Task: estimate the PBEsol result for Cu2GaNi2Zr (Imm2, #44) (biaxial ε∥ = +0.5%, (001) plane).
Answer: minimum optical phonon frequency ω_min at the Γ point (imaginary modes negative) 68.97 1/cm

Task: estimate the r2SCAN result for CoSn6Y2 (Cmmm, #65).
Answer: average QTAIM charge of Y 1.56 e, average QTAIM charge of Co -0.50 e and average QTAIM charge of Sn -0.44 e

Q: What does r2SCAN give for FeNi5Pt2 (I4/mmm, #139)?
A: The σ_abs/V for a small spherical nanoparticle in water at λ = 400–700 nm is 13 μm²/μm³ and the σ_abs/V for a small spherical nanoparticle in water at λ = 700–1350 nm is 3.1 μm²/μm³.

Q: What does r2SCAN give for H6NiSc (R-3m, #166)?
A: The shear modulus of elasticity is 46 GPa and the Young's modulus (Y) is 118 GPa.

Q: What does r2SCAN with spin–orbit coupling give for LaAg5F8 (I-4m2) (remark: The undoped crystal's own electrons and holes change the coefficient by 10 μV/K or more up to 10¹⁹ per cm³ at 900 K, and the second set's often at heavier doping and lower temperature too. Those values hang on the gap, and on giving electrons and holes the same relaxation time. r2SCAN usually makes a gap too narrow. HSE06 gives these bands a gap of 2.62 eV; The holes are so heavy that they may hop rather than move in bands, which the calculation assumes)?
A: The S (undoped, τ ∝ 1/DOS, 900 K) is -667 μV/K.

Q: What does r2SCAN with HSE06 band edges give for S_{F} in FK5O13Si4Y2 (P2_1/m, #11)?
A: The zero-phonon energy for electron capture at a centre of charge 0 is 4.08 eV, the Franck–Condon relaxation energy on electron trapping by the 0 charge state is 0.95 eV, the avg. phonon energy (e⁻ capture at q = 0) is 56 meV, the lower bound on the electron–phonon coupling strength (Huang–Rhys S) for electron capture at defect charge 0 is 17.0 and the free-to-bound emission peak (radiative electron capture, initial q = 0) is 3.13 eV.

Task: estimate the r2SCAN result for BaPdSr3 (Pm-3m, #221).
Answer: Drude plasma frequency 2.65 eV, root-mean-square Fermi velocity 4.69 ×10⁵ m/s, ρ·λ 34.0 ×10⁻¹⁶ Ω m² and spin polarization of the current -30 %

Q: What does r2SCAN give for As3CsO8 (C2/c, #15) (T = 300 K)?
A: The 50% quantile of the κL-weighted phonon frequency distribution for a 100 nm grain size is 99 1/cm and the 90% quantile of the κL-weighted phonon frequency distribution for a 100 nm grain size is 354 1/cm.